DFT results

At the r²SCAN level, Al₁₁Mg₁₈ (space group Cm) shows a DOS at the Fermi level of 0.30 per eV per atom.
According to r²SCAN, Au₂Ti (space group I4/mmm) has a DOS at the Fermi level of 0.41 per eV per atom.